At the HSE06 level, orthorhombic AgBa2N (No. 63) shows a calculated band gap of 0.00 eV.
According to r²SCAN+rVV10, Cs2SrBrCl3 (Immm) has a field gradient Vzz (Cs) of -4.52 ×10²¹ V/m², a field gradient's asymmetry (Cs) of 0.15, a quadrupole coupling size (Cs) of 0.375 MHz, a highest NQR line (Cs) of 0.080 MHz, a field gradient Vzz (Sr) of 2.33 ×10²¹ V/m² and a field gradient's asymmetry (Sr) of 0.60.
At the r²SCAN+rVV10 level, Gd6CoTe2 (P-62m) shows a magnetisation of 2.24 T and a spin polarisation at Fermi level of -8 %.
According to SCAN, CaPtSi (P4/nmm) has an energy of formation of -0.91 eV/atom.